First-principles data

With HSE06 with spin-orbit coupling where it matters, at 300 K, we obtain for trigonal As2 Be2 Ca1 (P3̄m1, No. 164) a valence-band DOS effective mass m_d* from HSE06 of 0.27 mₑ.
Calculations on orthorhombic Be3 Se2 Te1 (Imm2, No. 44) with HSE06 with spin-orbit coupling where it matters, at 300 K yield a valence-band DOS effective mass m_d* from HSE06 of 0.52 mₑ.
Calculations on tetragonal F8 H4 K6 Mg3 (I4̄m2, No. 119) (carriers: holes) with HSE06 with spin-orbit coupling where it matters, at 300 K yield a valence-band DOS effective mass m_d* from HSE06 of 1.51 mₑ.